First-principles data

formula; space group; method; absorption of a small sphere in water (400 to 700 nm) [μm²/μm³]; absorption of a small sphere in water (700 to 1350 nm) [μm²/μm³]
YbPdCu4; F-43m; DFT-r2SCAN; 21; 3.8